DFT results

* Ga1 La2 Mn1 O6 in P2_1/c, no. 14: r2SCAN+U effective density of states in the valence band at 300 K 2.5e+19 cm⁻³, ΔE to next VB (same spin) 0.74 eV, absolute VBM↑–VBM↓ separation 1.56 eV
* Ag1 Mn1 O7 P2 in P2_1/c, no. 14: r2SCAN+U effective density of states in the valence band at 300 K 2.1e+20 cm⁻³, ΔE to next VB (same spin) 0.00 eV, absolute VBM↑–VBM↓ separation 0.32 eV
* Br8 Cr1 Li6 in I4/mmm, no. 139: r2SCAN+U effective density of states in the valence band at 300 K 5.2e+19 cm⁻³, ΔE to next VB (same spin) 1.29 eV, absolute VBM↑–VBM↓ separation 1.99 eV
* Br6 Li1 Na1 Nb1 in P-31c, no. 163: r2SCAN+rVV10 effective density of states in the valence band at 300 K 4.7e+19 cm⁻³, ΔE to next VB (same spin) 0.01 eV, absolute VBM↑–VBM↓ separation 1.76 eV
* Cl6 Na1 Nb1 Tl1 in P-31c, no. 163: r2SCAN+rVV10 effective density of states in the valence band at 300 K 2e+20 cm⁻³, ΔE to next VB (same spin) 0.00 eV, absolute VBM↑–VBM↓ separation 1.65 eV
* ZnInVCl6 in C2: r2SCAN+U+rVV10 effective density of states in the valence band at 300 K 1.8e+19 cm⁻³, ΔE to next VB (same spin) 0.74 eV, absolute VBM↑–VBM↓ separation 0.02 eV
* C10H8Br2CuN2 in C2/c, no. 15: r2SCAN+rVV10 effective density of states in the valence band at 300 K 2.1e+20 cm⁻³, ΔE to next VB (same spin) 0.00 eV, absolute VBM↑–VBM↓ separation 0.17 eV
* Bi1 Ni1 O4 in I4_1md, no. 109: r2SCAN+U effective density of states in the valence band at 300 K 3.4e+19 cm⁻³, ΔE to next VB (same spin) 0.25 eV, absolute VBM↑–VBM↓ separation 0.32 eV
* I6 In1 Pb1 Ti1 in P1, no. 1: r2SCAN+U+rVV10 effective density of states in the valence band at 300 K 1.3e+20 cm⁻³, ΔE to next VB (same spin) 0.22 eV, absolute VBM↑–VBM↓ separation 0.09 eV
* Cr1 F6 Tl3 in P2_1/c, no. 14: r2SCAN+U effective density of states in the valence band at 300 K 2.4e+20 cm⁻³, ΔE to next VB (same spin) 0.00 eV, absolute VBM↑–VBM↓ separation 0.83 eV
* Ce1 I2 S2 in P-1, no. 2: r2SCAN+rVV10 effective density of states in the valence band at 300 K 3.3e+20 cm⁻³, valence-band separation Ev1 − Ev2 0.26 eV
* Gd3FeGaS7 in P63: r2SCAN effective density of states in the valence band at 300 K 2e+20 cm⁻³, ΔE to next VB (same spin) 0.78 eV, absolute VBM↑–VBM↓ separation 0.01 eV